As measured, PbFe12O19 (P63/mmc, Z = 2) is found to have a cell volume of 693 Å³.